Simulation summary

Within GGA-PBE, AlGaN2 (aluminum gallium nitride) (P3m1) is found to have a unit cell volume of 44.80 Å³ and a number of formula units Z of 1.

LiTiCo2H6 (lithium titanium cobalt hydride) (Fm-3m) was studied in r²SCAN, where its conventional cell volume (Z = 4) equals 261.2 Å³.

Within GGA-PBE, Cu5PdP2As2 (Fmm2) is found to have a unit cell volume of 691.2 Å³ and a number of formula units Z of 4.

intermetallic HfFeIrTl (F-43m) was studied in GGA-PBEsol, where its conventional cell volume equals 257.1 Å³ and its number of formula units Z equals 4.

Hf3ZrO8 (hafnium zirconium oxide) (P1) was studied in GGA-PBE, where its conventional cell volume equals 137.5 Å³, its number of formula units Z equals 1 and its volume per atom equals 11.46 Å³.

LiNiBr4 (lithium nickel bromide) (I-4) was studied in AM05, where its cell volume V (12 atoms) equals 366.9 Å³.

Ag2InGaSSe3 (P1) was studied in GGA-PBEsol, where its conventional cell volume equals 198.4 Å³ and its number of atoms in the cell equals 8.

Within r²SCAN, intermetallic PtGaAl (R-3m) is found to have a unit-cell volume (hexagonal axes, Z = 6) of 310.3 Å³.

Within r²SCAN, Rb2LiInBr2Cl4 (P-1) is found to have a unit cell volume of 291.3 Å³ and a number of formula units Z of 1.

TiNb3B4 (titanium niobium boride) (Pmm2) was studied in GGA-PBEsol, where its volume of the unit cell (Z = 1) equals 88.05 Å³.

Within r2SCAN+rVV10, TlZnInCl4 (P21/m) is found to have a unit cell volume of 386.7 Å³ and a number of atoms in the cell of 14.

dolomite-type BaB2TiO6 was studied in WC, where its unit cell volume (hexagonal axes, 30 atoms) equals 358.1 Å³.

Within HSE, lakargiite (CaZrO3) is found to have a unit cell volume (Z = 4) of 257.0 Å³ and a volume per atom of 12.85 Å³.

Ca4MgTe4S (Immm) was studied in optB88-vdW, where its unit cell volume equals 591.7 Å³ and its number of atoms in the cell equals 20.

Within HSE12s, intermetallic Ti2PdAu (Fm-3m) is found to have a cell volume of 261.9 Å³ and a number of formula units Z of 4.

KLaHf2O6 (potassium lanthanum hafnium oxide) (Amm2) was studied in GGA-PBEsol, where its cell volume V equals 272.6 Å³ and its number of formula units Z equals 2.

Ba2SrTi3O9 (P4mm) was studied in GGA-PBEsol, where its unit cell volume equals 187.1 Å³ and its number of formula units Z equals 1.

Within r2SCAN+U, Sr3NiO5 (Pnma) is found to have a volume of the conventional unit cell of 516.2 Å³ and a number of formula units Z of 4.

Within SevenNet-l3i5 (machine-learned potential), intermetallic Ni3Cu2Al (C2/m) (remark: doubtful) is found to have a cell volume V of 135.8 Å³, a number of formula units Z of 2 and a volume per atom of 11.32 Å³.

Within RPBE, Zn2SSe (R3m) is found to have a unit cell volume (hexagonal axes) of 279.7 Å³ and a number of formula units Z of 3.

Mg2CdTe3 (magnesium cadmium telluride) (Imm2) was studied in r2SCAN+rVV10, where its volume of the conventional unit cell (12 atoms) equals 405.1 Å³.

Within r²SCAN, TaSbO4 (C2/c) is found to have a cell volume V of 328.6 Å³, a number of formula units Z of 4 and a volume per atom of 13.69 Å³.

Within r²SCAN, CuO (copper oxide) (P4_2/mmc) is found to have a unit cell volume (Z = 2) of 43.17 Å³.

Ga4SbN3 (P-43m) was studied in vdW-DF-cx, where its cell volume V (8 atoms) equals 124.3 Å³.